| Formula | Symmetry | Method | Result |
|---|---|---|---|
| Na3Sr2PdO6 | C2/m | r2SCAN | magnetisation μ$_{0M}$ 0.069 T; spin polarization at the Fermi level -100 % |
| tetragonal MnNiPtAl | I-4m2, No. 119 | r2SCAN | magnetisation μ$_{0M}$ 1.00 T; spin polarization at the Fermi level 13 % |
| NiPd5 | R32 | r2SCAN | magnetisation μ$_{0M}$ 0.37 T; spin polarization at the Fermi level -74 % |
| tetragonal LaCoCuSi$_{2}$ | I-4m2, No. 119 | r2SCAN | magnetisation μ$_{0M}$ 0.23 T; spin polarization at the Fermi level -5 % |
| orthorhombic Na$_{2}$GdCl$_{5}$ | Pnma, No. 62 | r2SCAN | magnetisation μ$_{0M}$ 0.43 T |
| tetragonal Fe$_{4}$Pd$_{4}$Pt | I4/mmm, No. 139 | r2SCAN | magnetisation μ$_{0M}$ 1.35 T; spin polarization at the Fermi level -63 % |
| orthorhombic Ba$_{6}$Ca$_{5}$ | Immm, No. 71 | r2SCAN | magnetisation μ$_{0M}$ 0.00 T; spin polarization at the Fermi level 4 % |
| tetragonal NiPd$_{4}$Zn$_{3}$ | P4/mmm, No. 123 | r2SCAN | magnetisation μ$_{0M}$ 0.073 T; spin polarization at the Fermi level -39 % |
| orthorhombic SrIrCu | Imma, No. 74 | r2SCAN | magnetisation μ$_{0M}$ 0.071 T; spin polarization at the Fermi level 18 % |
| monoclinic RbVPS$_{5}$ | C2/m, No. 12 | r2SCAN+rVV10 | magnetisation μ$_{0M}$ 0.059 T |
| monoclinic La$_{2}$Pt | C2/m, No. 12 | r2SCAN | magnetisation μ$_{0M}$ 0.061 T; spin polarization at the Fermi level 0.0 % |
| cubic TiVWMn | F-43m, No. 216 | r2SCAN | magnetisation μ$_{0M}$ 0.37 T; spin polarization at the Fermi level -76 % |
| Mn2FeB2 | P4/mbm | r2SCAN | magnetisation μ$_{0M}$ 1.71 T; spin polarization at the Fermi level 43 % |
| K2ThF7 | C2/c | r2SCAN | magnetisation μ$_{0M}$ 0.075 T |
| trigonal Ac$_{3}$CuMn$_{2}$O$_{9}$ | P-3m1, No. 164 | r2SCAN+U | magnetisation μ$_{0M}$ 0.38 T; spin polarization at the Fermi level 100 % |
| CsNa2Pu2Br7 | I4/mmm | r2SCAN+rVV10 | magnetisation μ$_{0M}$ 0.34 T; spin polarization at the Fermi level 100 % |